First-principles data

Na2V2As2O (I4/mmm) | r2SCAN | unit cell volume: 240.4 Å³ | number of atoms in the cell: 14
tetragonal Ta8W3Re5S2 (P4mm) | r2SCAN+rVV10 | unit cell volume (18 atoms): 293.2 Å³
tetragonal MoPd6Al (P4/mmm) | r2SCAN | unit cell volume (Z = 1): 117.8 Å³ | volume per atom: 14.72 Å³
monoclinic LuWO4 (P2/c) | r2SCAN | unit cell volume: 141.5 Å³ | number of atoms in the cell: 12
w-BAs | PBEsol | unit cell volume (Z = 2): 54.55 Å³
monoclinic NaScSnO4 (P2_1/c) | r2SCAN | unit cell volume (Z = 8): 665.8 Å³
hexagonal KLaF4 (P-6m2) | PBE+D3(BJ) | unit cell volume (6 atoms): 83.11 Å³
KScPb2Se6 (Amm2) | r2SCAN | unit cell volume: 668.6 Å³ | number of formula units Z: 2